{"compound": "BaSrPt2O6", "space_group": "Amm2", "method": "PBEsol", "bulk modulus K [GPa]": 156}
{"compound": "CsSnF3", "space_group": "Pnma", "method": "PBEsol", "remark": "doubtful: this method may have relaxed the cell to another structure than the given one", "bulk modulus K [GPa]": 15}
{"compound": "Hg4InAsSe4", "space_group": "R3m", "method": "r²SCAN+rVV10", "bulk modulus K [GPa]": 54}
{"compound": "MgCo6GaC2", "space_group": "Fm-3m", "method": "PBEsol", "bulk modulus K [GPa]": 237}
{"compound": "Zr3Rh2Ga4", "space_group": "P-6", "method": "r2SCAN", "bulk modulus K [GPa]": 146}
{"compound": "KSrNb2O6", "space_group": "Fm-3m", "method": "r2SCAN", "bulk modulus K [GPa]": 195}
{"compound": "Sc6Mn2Sn", "space_group": "Immm", "method": "r2SCAN", "bulk modulus K [GPa]": 62}
{"compound": "SrIr2SiAs", "space_group": "I4mm", "method": "r2SCAN", "bulk modulus K [GPa]": 94}
{"compound": "Nb6CuTe", "space_group": "Pm-3", "method": "r2SCAN", "bulk modulus K [GPa]": 175}
{"compound": "CdHgSSe", "space_group": "Pmn2_1", "method": "Stillinger-Weber (force field)", "bulk modulus K [GPa]": 59}
{"compound": "BeSnPAs", "space_group": "I2_12_12_1", "method": "PBEsol", "bulk modulus K [GPa]": 72}
{"compound": "Hf4PdAl", "space_group": "I422", "method": "r2SCAN", "bulk modulus K [GPa]": 128}